Calculated properties

r²SCAN+rVV10 with HSE06 band edges run on B2 HoMg (100)/cubic Y3Al5O12 (100) stack (remark: this method failed a lab check: a barrier's change between two metals on one substrate; 4f levels left out) finished: electron barrier = 1.03 eV, hole barrier = 5.22 eV
r²SCAN with hybrid band edges run on amorphous Zr0.6Al0.4O1.8 on monolayer MoS2 (remark: a learned potential made the glass; this method failed its lab check) finished: electron barrier = 2.16 eV, hole barrier = 1.831 eV
r²SCAN with HSE06 band edges run on Gd on Cd2SeTe(110) (remark: this method failed a lab check: a barrier's change between two contacts on one III–V crystal; this method failed a lab check: a barrier's change between two nitrides or other such compounds on Si or Ge; 4f levels left out) finished: electron barrier = -0.342 eV, hole barrier = 1.44 eV
r²SCAN+rVV10 with HSE06 band edges run on Al3Sc(111) on CaO(001) (rock salt structure) finished: electron barrier = 1.84 eV
r²SCAN+rVV10 with HSE06 band edges run on cubic LaCd (110)/tetragonal InGaSb2 (100) [zincblende (110)] stack (remark: this method failed a lab check: a barrier's change between two metals on one substrate) finished: electron barrier = -0.18 eV, hole barrier = 0.30 eV
r²SCAN+rVV10 with HSE06 band edges run on rhombohedral PdCoO2 (0001)/cubic PtP2 (100) stack (remark: this method failed a lab check: a barrier's change between two metals on one substrate) finished: electron barrier = 1.22 eV, hole barrier = 0.542 eV
r²SCAN+rVV10 with HSE06 band edges run on cubic YMg (111)/hexagonal GaS (0001) stack (remark: this method failed a lab check: a barrier's change between two metals on one substrate) finished: electron barrier = 1.18 eV, hole barrier = 1.09 eV
r²SCAN+rVV10 with HSE06 band edges run on bcc Nb (110)/trigonal CaMg2As2 (0001) stack, lattice match 3 (remark: this method failed a lab check: a barrier's change between two metals on one substrate) finished: electron barrier = 0.476 eV, hole barrier = 1.37 eV
r²SCAN+rVV10 with HSE06 band edges run on monolayer TiS3 in contact with TaN (100) (remark: the sheet didn't stay whole; this method failed a lab check: a barrier's change between two contacts, against spectra) finished: electron barrier = 0.007 eV, hole barrier = 1.108 eV
r²SCAN with HSE06 band edges run on CoSi/Si (001) Schottky contact, with interfacial N (remark: this method failed its lab check) finished: electron barrier = 0.68 eV, hole barrier = 0.44 eV
r²SCAN+rVV10 with HSE06 band edges run on cubic YB12 (110)/monoclinic HfSe3 (001) stack (remark: this method failed a lab check: a barrier's change between two metals on one substrate) finished: electron barrier = 0.0598 eV, hole barrier = 0.767 eV
r²SCAN+rVV10 with HSE06 band edges run on tetragonal CoSn2 (110)/monoclinic CuNbO3 (021) stack (remark: this method failed a lab check: a barrier's change between two metals on one substrate) finished: electron barrier = 0.77 eV, hole barrier = 1.47 eV